DFT results

We ran r²SCAN+rVV10 on tetragonal niobium arsenide (101)/orthorhombic SrCaSn (101) and found that its minimum interfacial distance is 2.61 Å and its interfacial dipole shift is 2.67 eV.
When hexagonal erbium (101̄0)/titanium dioxide (112) [I4₁/amd] is calculated with r²SCAN+rVV10, the minimum interfacial distance is 2.15 Å and the interfacial dipole shift is -1.77 eV.
We ran r²SCAN+rVV10 on P-4m2 AlGaAs2(001) [zincblende (100)] on Pa-3 PtP2(100) and found that its minimum interfacial distance is 2.35 Å.
When Fm-3m Ir(100) on I41/a CaMoO4(001) is calculated with r²SCAN+rVV10, the minimum interfacial distance is 2.02 Å and the interfacial dipole shift is 1.25 eV.
We ran r²SCAN+rVV10 on R-3c IrF3(0001) on F-43m BAs(110) and found that its minimum interfacial distance is 1.31 Å and its interfacial dipole shift is 1.64 eV.
We ran r²SCAN+rVV10 on Pm-3m YB6(110) on P-4m2 InGaAs2(112) [zincblende (110)] and found that its minimum interfacial distance is 2.32 Å and its interfacial dipole shift is -1.19 eV.
We ran r²SCAN+rVV10 on orthorhombic zirconium disilicide (010)/silica (001) [P4₁2₁2] and found that its minimum interfacial distance is 1.99 Å.
We ran r²SCAN+rVV10 on cubic ScRh₃ (100)/cubic ScNiBi (100) and found that its minimum interfacial distance is 2.43 Å and its interfacial dipole shift is 1.15 eV.